Simulation summary

Compound & Space group & Case & Functional & Remark & Formation energy of a close antisite pair [eV] \\
\hline
CaGa2O4 & P21/c & Ca and Ga on each other's sites, charge: 0 & DFT-r2SCAN & ends as another defect, in which an exchanged atom lies far from the site that it was given & 2.81 \\